- YCu2Si2 [I4/mmm, No. 139]: DFT-r2SCAN C_V,m at 50 K 24.5 J/(mol K), C_V,m at 100 K 64.0 J/(mol K), C_V,m at 200 K 100.0 J/(mol K), C_V,m at 298 K 112.0 J/(mol K), C_V,m at 600 K 121.5 J/(mol K), C_V,m at 1000 K 123.5 J/(mol K)